Computed values

antimony trisulfide (space group C2/m), 300 K
functional: r²SCAN+rVV10
median free path (heat carriers): 11 nm
median speed (heat carriers): 1.8 km/s
median lifetime (heat carriers): 6.3 ps

KCuO (space group I4/mmm), 300 K
functional: DFT (r2SCAN)
lattice thermal conductivity (a): 2.8 W/(m K)
lattice thermal conductivity (b): 2.8 W/(m K)
lattice thermal conductivity (c): 2.8 W/(m K)

alpha-alumina, N incorporated on the O sublattice adjacent to Cu in an interstitial position
functional: hybrid DFT (HSE06)
remark: N_O–Cu_i(+5) may not be converged
net spin moment (charge +5): 1 μB

Li3CeBi2 (space group P-3m1), 600 K
functional: DFT (r2SCAN)
frequency below which heat is carried in 100 nm grains (50%): 43 cm-1
frequency below which heat is carried in 100 nm grains (90%): 74 cm-1

Gd24BiGa7O48 (space group Cm)
functional: DFT (r2SCAN)
remark: the magnetic order is undecided
magnetic moment: 0.00 μB/atom

Hf3Al3C (space group Fd-3m)
functional: DFT (r2SCAN)
elastic constant (C11): 256 GPa
elastic constant (C12): 87.5 GPa
elastic constant (C44): 94.6 GPa

CaFeIrC2 (space group Cm)
functional: DFT (r2SCAN)
elastic constant (C46): -40.6 GPa

Sc4PdAgGa2 (space group R-3m)
functional: DFT (r2SCAN)
shear modulus: 32.3 GPa
Young's modulus: 87.2 GPa
Poisson ratio: 0.35
density: 5.86 g/cm³
hydrostatic bulk modulus: 95.4 GPa
universal anisotropy index: 2.4